r2SCAN+SOC gives Ag1 Ti1 Zr1 (space group P4/mmm) a volume of the unit cell of 114.9 Å³, a number of atoms in the cell of 6 and a volume per atom of 19.16 Å³.
PET-OMAD-S (machine-learned potential) predicts that hexagonal Li3Sb has a volume of the unit cell of 153.9 Å³ and a number of atoms in the cell of 8.
r2SCAN+rVV10 predicts that Hg1 S2 W1 (space group P-6m2) has a volume of the unit cell (Z = 3) of 239.5 Å³.
r²SCAN gives C5 Ca4 Ni3 (space group C2/m) a volume of the unit cell of 406.8 Å³, a number of formula units Z of 2 and a volume per atom of 16.95 Å³.
GGA-PBE predicts that Mo6 Pb1 S4 Se4 (space group P-1) has a volume of the unit cell (15 atoms) of 308.8 Å³.
r2SCAN-L predicts that Cd2 Hg1 Mg1 Te4 (space group P3m1) has a volume of the unit cell of 281.5 Å³ and a number of atoms in the cell of 8.
GGA-PBEsol gives Hf2 In3 Sc1 (space group Cmmm) a volume of the unit cell (12 atoms) of 251.6 Å³.
r2SCAN+D3 gives Ba3 Ho2 P4 S16 (space group Pbcn) a volume of the unit cell of 2453 Å³, a number of formula units Z of 4 and a volume per atom of 24.53 Å³.
SevenNet-l3i5+D3(BJ) (machine-learned potential) gives fergusonite LuNbO4 (space group C2/c) a volume of the unit cell of 284.9 Å³, a number of atoms in the cell of 24 and a volume per atom of 11.87 Å³.
r2SCAN+rVV10 predicts that Au2 S4 Si1 (space group I222) has a volume of the unit cell of 662.5 Å³ and a number of atoms in the cell of 28.
GGA-PBEsol predicts that Mo1 Se9 W2 (space group Cmmm) has a volume of the unit cell of 763.0 Å³ and a number of atoms in the cell of 24.
MACE-MPA-0 (machine-learned potential) gives Ga3BNAs3 (space group Cm) a volume of the unit cell (16 atoms) of 296.6 Å³.
r²SCAN gives B1 Cd1 Li1 O3 (space group P-1) a volume of the unit cell (Z = 2) of 131.4 Å³.
HSE predicts that As4 Be1 Cd1 Ge2 (space group I-4) has a volume of the unit cell (16 atoms) of 358.7 Å³ and a volume per atom of 22.42 Å³.
optB88-vdW predicts that Pd1 Se2 (space group Pnnm) has a volume of the unit cell (6 atoms) of 127.5 Å³ and a volume per atom of 21.25 Å³.
r²SCAN gives Yb2ScNbO6 (space group Fm-3m) a volume of the unit cell (Z = 4) of 512.4 Å³.
r2SCAN+U predicts that Cr1 O6 Sr2 W1 (space group C2/m) has a volume of the unit cell of 242.8 Å³ and a number of formula units Z of 2.
r²SCAN gives Ir1 Pb2 U1 (space group Immm) (remark: doubtful: it relaxed to a cell whose proportions differ from the given one's by over 8%) a volume of the unit cell (32 atoms) of 820.8 Å³ and a volume per atom of 25.65 Å³.
SevenNet-l3i5 (machine-learned potential) gives Ag1 F6 Ti1 Tl2 (space group Fm-3m) a volume of the unit cell (40 atoms) of 828.1 Å³.
r2SCAN+U gives Bi1 Cu1 O8 P2 (space group P2_1/m) a volume of the unit cell of 308.6 Å³ and a number of formula units Z of 2.
r²SCAN predicts that Hg3 N4 W1 (space group I-42m) has a volume of the unit cell of 256.4 Å³ and a number of formula units Z of 2.
SevenNet-l3i5 (machine-learned potential) predicts that C1 In1 Pt3 (space group Pm-3m) has a volume of the unit cell of 77.14 Å³, a number of formula units Z of 1 and a volume per atom of 15.43 Å³.
r²SCAN gives O6 Sr1 Tc1 Te1 (space group P312) a volume of the unit cell (9 atoms) of 128.5 Å³ and a volume per atom of 14.28 Å³.
r²SCAN gives titanite-type CaTiGeO5 (space group P2_1/c) a volume of the unit cell of 387.8 Å³, a number of formula units Z of 4 and a volume per atom of 12.12 Å³.